{"compound": "vanadium monoxide (VO)", "space_group": "P6₃/mmc", "method": "HSE06+D3", "cell volume (Z = 2) [Å³]": 37.72, "volume per atom [Å³]": 9.430}
{"compound": "ZnPd5As", "space_group": "P4/mmm", "method": "HSE06 hybrid DFT", "volume of the unit cell [Å³]": 107.5, "number of formula units Z": 1, "volume per atom [Å³]": 15.36}
{"compound": "CdHf₂", "space_group": "I4/mmm", "method": "PET-OMat-S (machine-learned potential)", "unit-cell volume (Z = 2) [Å³]": 132.4}
{"compound": "Al₂GeO₅", "space_group": "Pnma", "method": "r2SCAN meta-GGA", "unit cell volume (32 atoms) [Å³]": 351.4}
{"compound": "Ge₂SnN₄", "space_group": "P2₁/m", "method": "GGA-PBE", "unit cell volume (Z = 2) [Å³]": 198.7}
{"compound": "scheelite-type zirconium germanate", "method": "GGA-PBEsol", "volume of the unit cell (Z = 4) [Å³]": 249.7, "volume per atom [Å³]": 10.40}
{"compound": "Na₆Si₃OS₈", "space_group": "P2₁/c", "method": "r2SCAN meta-GGA", "unit cell volume [Å³]": 1583, "number of formula units Z": 4}
{"compound": "MnY₄S₇", "space_group": "Cm", "method": "r2SCAN meta-GGA", "unit cell volume (Z = 2) [Å³]": 529.0}
{"compound": "Tl2PbI2Br2", "space_group": "I4/mmm", "method": "r2SCAN+rVV10", "volume of the unit cell [Å³]": 580.4, "number of atoms in the cell": 14, "volume per atom [Å³]": 41.46}
{"compound": "SbAlPAs", "space_group": "R3m", "method": "vdW-DF-C09", "volume of the unit cell (hexagonal axes) [Å³]": 286.6, "number of formula units Z": 3}
{"compound": "ordered Al₀.₆₂₅In₀.₁₂₅Ga₀.₂₅Te₀.₅Se₀.₅", "space_group": "Pm", "method": "r2SCAN+D3(BJ)", "volume of the unit cell (16 atoms) [Å³]": 452.8, "volume per atom [Å³]": 28.30}
{"compound": "Al₂ZnTa", "space_group": "P4/mmm", "method": "r2SCAN meta-GGA", "unit-cell volume (4 atoms) [Å³]": 60.96}
{"compound": "sodium ozonide (NaO₃)", "space_group": "P2₁", "method": "r2SCAN+rVV10", "unit cell volume [Å³]": 100.4, "number of formula units Z": 2}
{"compound": "Zr₃N₂", "space_group": "R3̄m", "method": "PET-OMat-S (machine-learned potential)", "unit cell volume (hexagonal axes) [Å³]": 219.3, "number of atoms in the cell": 15}
{"compound": "CmVO₃", "space_group": "Pnma", "method": "r2SCAN+U", "unit cell volume [Å³]": 236.6, "number of atoms in the cell": 20}
{"compound": "RhSr₂O₃", "space_group": "Immm", "method": "r2SCAN meta-GGA", "unit cell volume [Å³]": 179.9, "number of formula units Z": 2}